Simulation summary

* MgCNi3 [Pm-3m]: r2SCAN+rVV10 calculated energy gap 0.00 eV [measured: band gap = 0 eV (perovskite, a metal, no gap)]
* tetragonal CaSnSb₂ [P4/mmm]: GGA-PBEsol calculated energy gap 0.00 eV